Rb2Se2 (P-62m), Sb on Se's site, site 4h at 1/3 2/3 0.2 / r²SCAN+rVV10 with HSE06 band edges / luminescence band width at 300 K for capture of a hole by the defect with charge -1 0.31 eV
Na<sub>6</sub>At<sub>5</sub>Cl (C2/m) / r²SCAN+rVV10 / V<sub>zz</sub> at the Cl nucleus 0.102 ×10²¹ V/m² / EFG asymmetry (Cl) 0.81 / Cl quadrupolar coupling magnitude 0.202 MHz / Cl NQR frequency ν<sub>NQR</sub> (highest line) 0.111 MHz